First-principles data

When Ca$_{3}$Ni$_{8}$Pt in R$\bar{3}$m is calculated with r²SCAN + spin-orbit coupling, the magnetocrystalline anisotropy energy per unit volume is 0.59 MJ/m³, the magnetocrystalline anisotropy energy is 0.081 meV per magnetic atom, the magnetic anisotropy field H$_{K}$ is 7.2 T, the magnetic hardness parameter κ is 4.18 and the spin contribution to the magnetization is 0.21 T.

When rhombohedral BiAlO3 in R3c is calculated with DD-RSH-CAM, the computed band gap is 4.80 eV.

When RbZnP in P$\bar{6}$m2 is calculated with PET-OMat-S (machine-learned potential), the elastic stiffness coefficient c$_{44}$ is 11.39 GPa, the ν$_{H}$ is 0.239, the longitudinal sound speed in the polycrystalline material is 4.140 km/s, the shear sound speed (polycrystalline) is 2.424 km/s and the elastic Debye temperature θ$_{D}$ is 266.7 K.

We ran r²SCAN on CaSc$_{2}$S$_{3}$ in P$\bar{3}$m1 and found that its CIELAB lightness is 73, its CIE 1976 a* coordinate is 10, its b* value is 55 and its CIELAB chroma is 56.

We ran r²SCAN+U+rVV10 on CsBiVI6 in P312 and found that its electron mass m* in the basal (ab) plane is 2.3 mₑ and its electron mass parallel to the c-axis is 2.5 mₑ.

When SrPtBi in Pnma is calculated with r²SCAN+rVV10, the interband ε$_{2}$ at 0.5 eV is 19, the interband ε$_{2}$ at 0.75 eV is 18, the interband ε$_{2}$ at 1 eV is 16, the interband ε$_{2}$ at 1.25 eV is 15, the interband ε$_{2}$ at 1.5 eV is 17 and the interband ε$_{2}$ at 2 eV is 12.

When CdZn3O4 in R-3m (-2% biaxial strain in the (0001) plane) is calculated with r²SCAN, the out-of-plane strain ε$_{⊥}$ for the (0001) orientation is 1.683 %.

When Y$_{2}$AgAu$_{3}$Zn$_{4}$ in P$\bar{4}$m2 is calculated with r²SCAN, the N_4d(E$_{F}$) of Y in states/(eV·Y atom) is 1.03, the N_4d(E$_{F}$) of Ag in states/(eV·Ag atom) is 0.057, the N_5d(E$_{F}$) of Au in states/(eV·Au atom) is 0.077 and the N_3d(E$_{F}$) of Zn in states/(eV·Zn atom) is 0.008.

When BiCuNpO$_{6}$ in Cc is calculated with r²SCAN+U, the ΔE$_{hull}$ is 90 meV per atom, the mass density is 8.04 g/cm3 and the SOC-corrected formation energy is -1.873 eV per atom.

We ran r²SCAN on Mg2RuH6 in Fm-3m and found that its mean atomic volume is 8.0 A^3/atom.

When an O-site vacancy ($\mathrm{V_{O}}$) in 6H-perovskite Ba$_{3}$MgSb$_{2}$O$_{9}$ (6h site at (0.52, 0.04, 0.25)) is calculated with r²SCAN with HSE06 band edges, the (+2/+1) thermodynamic transition level above the valence band edge is 2.56 eV, the (+2/+1) thermodynamic transition level below the conduction band edge is 2.26 eV, the (+1/0) thermodynamic transition level above the valence band edge is 2.63 eV, the (+1/0) thermodynamic transition level below the conduction band edge is 2.19 eV, the (0/−1) thermodynamic transition level above the valence band edge is 4.05 eV and the (0/−1) thermodynamic transition level below the conduction band edge is 0.77 eV.

When substitutional Se on the As site ($\mathrm{Se_{As}}$) in zinc diarsenide (ZnAs$_{2}$) in P4$_{3}$2$_{1}$2 (8b site (0.0, 0.98, 0.87)) is calculated with r²SCAN with HSE06 band edges, the (+1/0) thermodynamic transition level above the valence band edge is 1.19 eV and the (+1/0) thermodynamic transition level below the conduction band edge is 0.54 eV.